{"formula": "NaKTl2Br4", "sg": "Cmmm", "xc": "AM05", "remark": "doubtful: it includes the strain energy of another functional's geometry", "mixing energy relative to NaTl3Br4 and NaK3Br4 in the Cmmm structure [meV/atom]": -4.578}